Computed values

When Co3Pd [Pm-3m, no. 221] is calculated with r2SCAN, the ρ_calc is 9.79 g/cm³, the energy above the convex hull of competing phases is 56 meV per atom, the cohesive energy Ec is 4.52 eV atom⁻¹ and the DOS at EF is 0.73 per eV per atom.